{"compound": "Cr2Ga2SeS5", "space_group": "Cm", "method": "r2SCAN+rVV10", "ΔHf [eV/atom]": -0.9}
{"compound": "Ba4SrTe5", "space_group": "I4/mmm", "method": "r2SCAN+rVV10", "E(VB) − E(VB−1) [eV]": 0.00}